formula  symmetry  method  result
PdPt4Zn5  P4/mmm  DFT-r2SCAN  unscreened free-electron (Drude) plasma energy 7.21 eV; lowest bare plasma energy over all polarisations 6.64 eV; lowest plasmon frequency 16.16 eV; LSPR quality factor −ε′/ε″ (λ = 633 nm) 0.39; solar absorptance αs (opaque) 34 %; luminous transmittance of a 10 nm thick film 32 %
monoclinic Pd-In-Al compound Pd₃InAl  P2₁/m  DFT-r2SCAN  unscreened free-electron (Drude) plasma energy 5.37 eV; lowest bare plasma energy over all polarisations 4.64 eV; LSPR quality factor −ε′/ε″ (λ = 633 nm) 0.59; solar absorptance αs (opaque) 33 %; luminous transmittance of a 10 nm thick film 34 %; width of the hyperbolic frequency range 0.00 eV
tetragonal Ho-Rh-In compound HoRhIn₅  P4/mmm  DFT-r2SCAN  unscreened free-electron (Drude) plasma energy 4.96 eV; lowest bare plasma energy over all polarisations 4.20 eV; lowest plasmon frequency 12.40 eV; LSPR quality factor −ε′/ε″ (λ = 633 nm) 0.05; solar absorptance αs (opaque) 39 %; luminous transmittance of a 10 nm thick film 18 %
LaNiRhSnP  P4/nmm  DFT-r2SCAN  unscreened free-electron (Drude) plasma energy 4.34 eV; lowest bare plasma energy over all polarisations 3.69 eV; lowest plasmon frequency 15.09 eV; solar absorptance αs (opaque) 46 %; luminous transmittance of a 10 nm thick film 34 %; width of the hyperbolic frequency range 0.00 eV
orthorhombic scandium gallium germanide (ScGaGe)  Cmcm  DFT-r2SCAN  unscreened free-electron (Drude) plasma energy 5.46 eV; lowest bare plasma energy over all polarisations 4.40 eV; lowest plasmon frequency 15.89 eV; LSPR quality factor −ε′/ε″ (λ = 633 nm) 0.12; solar absorptance αs (opaque) 35 %; luminous transmittance of a 10 nm thick film 21 %
tetragonal Pd-Ag-Bi compound Pd₄Ag₃Bi  I4/mmm  DFT-r2SCAN  unscreened free-electron (Drude) plasma energy 5.09 eV; lowest bare plasma energy over all polarisations 4.27 eV; LSPR quality factor −ε′/ε″ (λ = 633 nm) 0.38; solar absorptance αs (opaque) 36 %; luminous transmittance of a 10 nm thick film 28 %; width of the hyperbolic frequency range 0.00 eV
hexagonal lanthanum hafnium antimonide (La₃HfSb₅)  P6₃/mcm  r2SCAN+rVV10  unscreened free-electron (Drude) plasma energy 3.11 eV; lowest bare plasma energy over all polarisations 1.80 eV; lowest plasmon frequency 14.56 eV; solar absorptance αs (opaque) 51 %; luminous transmittance of a 10 nm thick film 24 %; width of the hyperbolic frequency range 0.00 eV
rhombohedral strontium calcium copper germanide (SrCa₂Cu₂Ge₂)  R3̄m  DFT-r2SCAN  unscreened free-electron (Drude) plasma energy 2.11 eV; lowest bare plasma energy over all polarisations 1.77 eV; lowest plasmon frequency 12.38 eV; solar absorptance αs (opaque) 58 %; luminous transmittance of a 10 nm thick film 18 %; width of the hyperbolic frequency range 0.00 eV
orthorhombic La-Ni-Pd compound LaNi₄Pd  Cmmm  DFT-r2SCAN  unscreened free-electron (Drude) plasma energy 3.95 eV; lowest bare plasma energy over all polarisations 3.38 eV; lowest plasmon frequency 8.48 eV; LSPR quality factor −ε′/ε″ (λ = 633 nm) 0.18; solar absorptance αs (opaque) 39 %; luminous transmittance of a 10 nm thick film 21 %
tetragonal Y-Ag-Au compound Y₃AgAu₂  P4/mmm  DFT-r2SCAN  unscreened free-electron (Drude) plasma energy 5.12 eV; lowest bare plasma energy over all polarisations 4.89 eV; lowest plasmon frequency 11.82 eV; LSPR quality factor −ε′/ε″ (λ = 633 nm) 0.71; solar absorptance αs (opaque) 38 %; luminous transmittance of a 10 nm thick film 57 %
tetragonal lanthanum nickel gold silicide (La₂Ni₄AuSi₃)  P4̄m2  DFT-r2SCAN  unscreened free-electron (Drude) plasma energy 4.09 eV; lowest bare plasma energy over all polarisations 2.67 eV; lowest plasmon frequency 14.43 eV; LSPR quality factor −ε′/ε″ (λ = 633 nm) 0.14; solar absorptance αs (opaque) 42 %; luminous transmittance of a 10 nm thick film 29 %
tetragonal Ca-Zn-Ga compound Ca₂Zn₃Ga₅  P4̄m2  DFT-r2SCAN  unscreened free-electron (Drude) plasma energy 5.46 eV; lowest bare plasma energy over all polarisations 3.84 eV; lowest plasmon frequency 13.19 eV; LSPR quality factor −ε′/ε″ (λ = 633 nm) 0.06; solar absorptance αs (opaque) 38 %; luminous transmittance of a 10 nm thick film 16 %
cubic silver indium antimonide (Ag₄InSb)  F4̄3m  DFT-r2SCAN  unscreened free-electron (Drude) plasma energy 5.54 eV; lowest plasmon frequency 9.78 eV; LSPR quality factor −ε′/ε″ (λ = 633 nm) 0.27; solar absorptance αs (opaque) 28 %; luminous transmittance of a 10 nm thick film 18 %; ⟨ε2^inter⟩ (800–2500 nm) 49
orthorhombic barium nickel nitride (BaNi₂N₄)  Cmmm  DFT-r2SCAN  unscreened free-electron (Drude) plasma energy 4.07 eV; lowest bare plasma energy over all polarisations 1.17 eV; lowest plasmon frequency 6.72 eV; solar absorptance αs (opaque) 58 %; width of the hyperbolic frequency range 1.44 eV
tetragonal Ba-Ca-Mg compound BaCa₂Mg₂  P4/mbm  DFT-r2SCAN  unscreened free-electron (Drude) plasma energy 3.07 eV; lowest bare plasma energy over all polarisations 2.87 eV; lowest plasmon frequency 8.89 eV; LSPR quality factor −ε′/ε″ (λ = 633 nm) 0.71; solar absorptance αs (opaque) 35 %; luminous transmittance of a 10 nm thick film 46 %
orthorhombic W-Pd-Cu compound WPd₆Cu₅  Cmmm  DFT-r2SCAN  unscreened free-electron (Drude) plasma energy 3.63 eV; lowest bare plasma energy over all polarisations 2.65 eV; LSPR quality factor −ε′/ε″ (λ = 633 nm) 0.24; solar absorptance αs (opaque) 34 %; luminous transmittance of a 10 nm thick film 14 %; width of the hyperbolic frequency range 0.00 eV
V2Mo3Ru  I41/amd  DFT-r2SCAN  unscreened free-electron (Drude) plasma energy 5.10 eV; lowest bare plasma energy over all polarisations 5.00 eV; lowest plasmon frequency 10.89 eV; solar absorptance αs (opaque) 34 %; luminous transmittance of a 10 nm thick film 12 %; width of the hyperbolic frequency range 0.00 eV
tetragonal lithium lanthanum rhodium phosphide (LiLa₂Rh₄P₃)  P4̄m2  DFT-r2SCAN  unscreened free-electron (Drude) plasma energy 2.63 eV; lowest bare plasma energy over all polarisations 1.75 eV; lowest plasmon frequency 15.14 eV; solar absorptance αs (opaque) 50 %; luminous transmittance of a 10 nm thick film 30 %; width of the hyperbolic frequency range 0.00 eV
orthorhombic Ba-Ir-Zn compound BaIr₂Zn₃  Cmcm  DFT-r2SCAN  unscreened free-electron (Drude) plasma energy 2.80 eV; lowest bare plasma energy over all polarisations 1.77 eV; lowest plasmon frequency 11.19 eV; LSPR quality factor −ε′/ε″ (λ = 633 nm) 0.25; solar absorptance αs (opaque) 42 %; luminous transmittance of a 10 nm thick film 34 %
tetragonal Rh-In-Sn compound Rh₂InSn  P4/mmm  DFT-r2SCAN  unscreened free-electron (Drude) plasma energy 5.87 eV; lowest bare plasma energy over all polarisations 4.86 eV; lowest plasmon frequency 15.97 eV; solar absorptance αs (opaque) 44 %; luminous transmittance of a 10 nm thick film 27 %; width of the hyperbolic frequency range 0.00 eV
orthorhombic yttrium palladium silicide (Y₃Pd₄Si₄)  Immm  DFT-r2SCAN  unscreened free-electron (Drude) plasma energy 4.16 eV; lowest bare plasma energy over all polarisations 3.67 eV; lowest plasmon frequency 14.61 eV; LSPR quality factor −ε′/ε″ (λ = 633 nm) 0.51; solar absorptance αs (opaque) 41 %; luminous transmittance of a 10 nm thick film 50 %
Ca2RhCuIn  Imm2  DFT-r2SCAN  unscreened free-electron (Drude) plasma energy 4.64 eV; lowest bare plasma energy over all polarisations 3.55 eV; lowest plasmon frequency 10.97 eV; LSPR quality factor −ε′/ε″ (λ = 633 nm) 0.25; solar absorptance αs (opaque) 39 %; luminous transmittance of a 10 nm thick film 33 %
MgRhSi2  Cmcm  DFT-r2SCAN  unscreened free-electron (Drude) plasma energy 4.80 eV; lowest bare plasma energy over all polarisations 3.84 eV; lowest plasmon frequency 19.00 eV; solar absorptance αs (opaque) 48 %; luminous transmittance of a 10 nm thick film 24 %; width of the hyperbolic frequency range 0.00 eV
orthorhombic Mg-Ni-In compound Mg₆NiIn₃  Pnnm  DFT-r2SCAN  unscreened free-electron (Drude) plasma energy 4.80 eV; lowest bare plasma energy over all polarisations 4.26 eV; lowest plasmon frequency 11.59 eV; LSPR quality factor −ε′/ε″ (λ = 633 nm) 0.85; solar absorptance αs (opaque) 22 %; luminous transmittance of a 10 nm thick film 16 %